{"formula": "L12 CrPd3", "case": "(001) plane strained biaxially by +0.8%", "xc": "DFT-r2SCAN", "average DOS within approximately ±0.4 eV of the Fermi level [states/eV per atom]": 1.101, "largest local spin magnetic moment μ_spin [μ_B]": 3.578, "strain energy per atom [meV per atom]": 0.862, "mean in-plane stress σ∥ (positive = tensile) [GPa]": 1.131}
{"formula": "Sc3Ge2", "sg": "#148", "case": "Ti-on-Sc substitution (TiSc) (13-fold site), substitution level 1/18", "xc": "DFT-r2SCAN", "average DOS within approximately ±0.4 eV of the Fermi level [states/eV per atom]": 0.664}
{"formula": "Ca2Ni2GaC", "sg": "#71", "case": "neutral C vacancy (VC), simulation box of 24 atoms", "xc": "DFT (LDA)", "average DOS within approximately ±0.4 eV of the Fermi level [states/eV per atom]": 0.496}
{"formula": "C54 TiSi2", "sg": "Fddd", "case": "Ni substituting for Ti, 1 in 12", "xc": "r2SCAN+rVV10", "average DOS within approximately ±0.4 eV of the Fermi level [states/eV per atom]": 0.350}
{"formula": "Zr4CoPd", "sg": "#97", "xc": "DFT (LDA)", "average DOS within approximately ±0.4 eV of the Fermi level [states/eV per atom]": 1.189}
{"formula": "BaTl2O4", "sg": "#63", "case": "[001] axis strained uniaxially by +1.5%", "xc": "DFT-PBEsol", "average DOS within approximately ±0.4 eV of the Fermi level [states/eV per atom]": 0.254, "strain energy per atom [meV per atom]": 0.984, "uniaxial tensile stress (negative in compression) [GPa]": 1.380}
{"formula": "Ti3Ag3Pt2", "sg": "#166", "case": "periodic 2/2 multilayer", "xc": "DFT (LDA)", "remark": "doubtful", "average DOS within approximately ±0.4 eV of the Fermi level [states/eV per atom]": 1.031}
{"formula": "Hf6RhSn2", "sg": "#189", "case": "Sc-on-Hf substitution (ScHf) (13-fold site), substitution level 1/18", "xc": "DFT-PBEsol", "average DOS within approximately ±0.4 eV of the Fermi level [states/eV per atom]": 0.849}
{"formula": "WCo5", "sg": "Cmmm", "xc": "OFR2", "average DOS within approximately ±0.4 eV of the Fermi level [states/eV per atom]": 1.109, "spin polarization near the Fermi level [%]": -31.66, "largest local spin magnetic moment μ_spin [μ_B]": 1.230}
{"formula": "Hf2V3Fe", "sg": "#166", "case": "neutral Hf vacancy (Vac(Hf)), simulation box of 24 atoms", "xc": "DFT-PBEsol", "average DOS within approximately ±0.4 eV of the Fermi level [states/eV per atom]": 1.239}
{"formula": "Hf4ZrC4", "sg": "#87", "case": "P-on-C substitution (PC), substitution level 1/16", "xc": "DFT-HSE06", "average DOS within approximately ±0.4 eV of the Fermi level [states/eV per atom]": 0.240}
{"formula": "RhPd7", "sg": "#225", "case": "Pt-on-Rh substitution (PtRh), substitution level 1/4", "xc": "DFT-HSE06", "average DOS within approximately ±0.4 eV of the Fermi level [states/eV per atom]": 1.203}
{"formula": "V15W", "sg": "#65", "xc": "DFT-PBEsol", "average DOS within approximately ±0.4 eV of the Fermi level [states/eV per atom]": 1.561}
{"formula": "Sc2PSe", "sg": "C2/m", "xc": "SCAN", "average DOS within approximately ±0.4 eV of the Fermi level [states/eV per atom]": 0.384}
{"formula": "InCrFCl2", "sg": "#123", "xc": "DFT-r2SCAN", "average DOS within approximately ±0.4 eV of the Fermi level [states/eV per atom]": 0.150, "spin polarization near the Fermi level [%]": 99.89, "largest local spin magnetic moment μ_spin [μ_B]": 3.762}
{"formula": "Ni2Pd4Cu3Sn3", "sg": "#156", "xc": "DFT (LDA)", "average DOS within approximately ±0.4 eV of the Fermi level [states/eV per atom]": 0.498}
{"formula": "Lu4Ru7Ge6", "sg": "#229", "case": "neutral Ru on the Lu site (RuLu), simulation box of 34 atoms", "xc": "HISS", "average DOS within approximately ±0.4 eV of the Fermi level [states/eV per atom]": 0.357}
{"formula": "La5Ir2Sn", "sg": "#69", "case": "Al-on-Sn substitution (AlSn), substitution level 1/4", "xc": "vdW-DF-cx", "average DOS within approximately ±0.4 eV of the Fermi level [states/eV per atom]": 0.976}
{"formula": "CoCuIn", "sg": "#63", "case": "Zn-on-In substitution (ZnIn), substitution level 1/8", "xc": "DFT-r2SCAN", "average DOS within approximately ±0.4 eV of the Fermi level [states/eV per atom]": 0.530, "net spin magnetisation per cell [μ_B]": 0.054, "largest local spin magnetic moment μ_spin [μ_B]": 1.767}
{"formula": "Mg5ZrTa3", "sg": "#12", "case": "C2/m chemical order, 50% hetero-pairs", "xc": "DFT-r2SCAN", "average DOS within approximately ±0.4 eV of the Fermi level [states/eV per atom]": 0.545, "total energy with respect to the Imm2-ordered phase [meV per atom]": 1.758}
{"formula": "InSn", "sg": "#187", "case": "periodic 3/3 multilayer", "xc": "DFT (LDA)", "average DOS within approximately ±0.4 eV of the Fermi level [states/eV per atom]": 0.519}
{"formula": "MoAl5", "sg": "R-3c", "case": "Au substituting for Mo, 1 in 8", "xc": "DFT-PBEsol", "average DOS within approximately ±0.4 eV of the Fermi level [states/eV per atom]": 0.326}
{"formula": "BaIrO5", "sg": "#2", "xc": "DFT-PBEsol", "average DOS within approximately ±0.4 eV of the Fermi level [states/eV per atom]": 0.577, "Hill-averaged shear modulus GH [GPa]": 27.50, "aggregate Young's modulus Y (VRH) [GPa]": 71.47, "Poisson's ratio νH in the Hill approximation": 0.299, "polycrystalline longitudinal elastic wave velocity vl [km s⁻¹]": 3.652, "vt (polycrystal) [km s⁻¹]": 1.954}
{"formula": "V2CN", "sg": "Amm2", "xc": "DFT-HSE06", "average DOS within approximately ±0.4 eV of the Fermi level [states/eV per atom]": 0.256, "Hill-averaged shear modulus GH [GPa]": 152.1, "aggregate Young's modulus Y (VRH) [GPa]": 391.1, "Poisson's ratio νH in the Hill approximation": 0.286, "polycrystalline longitudinal elastic wave velocity vl [km s⁻¹]": 9.406, "vt (polycrystal) [km s⁻¹]": 5.150}